We ran PET-OMAD-S (machine-learned potential) on IrAgCuGa (F-43m) and found that its cell volume V is 221.4 Å³, its number of formula units Z is 4 and its volume per atom is 13.84 Å³. We ran r2SCAN+rVV10 on LiZnIn3Bi4 (P-43m) and found that its unit cell volume (9 atoms) is 291.9 Å³. We ran PBEsol on InZn2Sr (R3m, #160) and found that its cell volume (hexagonal axes) is 292.2 Å³ and its number of formula units Z is 3. When AlInSb2 (R3m, #160) is calculated with PBE+D3(BJ), the volume of the conventional unit cell (hexagonal axes) is 385.7 Å³ and the number of atoms in the cell is 12. We ran PBE on HfZrGeSiO8 (Pmmm, #47) and found that its unit cell volume (12 atoms) is 133.6 Å³. When SnNiLaLi (F-43m, #216) is calculated with PBEsol, the unit cell volume is 301.2 Å³ and the number of atoms in the cell is 16. When RhTi (P4/mmm, #123) is calculated with r2SCAN, the volume of the unit cell is 29.44 Å³ and the number of atoms in the cell is 2. When RhMgGe4 (I4/mcm, #140) is calculated with r2SCAN, the conventional cell volume is 423.6 Å³ and the number of formula units Z is 4. We ran SCAN on L12 trinickel silicide and found that its cell volume V is 41.03 Å³, its number of formula units Z is 1 and its volume per atom is 10.26 Å³. When InGa4PAs4 (R3m) is calculated with PET-MAD-S 1.6 (machine-learned potential), the unit-cell volume (hexagonal axes) is 701.6 Å³ and the number of atoms in the cell is 30. When orthorhombic perovskite sodium nickel trifluoride is calculated with r2SCAN, the volume of the conventional unit cell is 224.2 Å³, the number of atoms in the cell is 20 and the volume per atom is 11.21 Å³. We ran PET-OMat-S (machine-learned potential) on Ni3Cu2Ga (P-3m1) and found that its unit cell volume (Z = 1) is 69.24 Å³.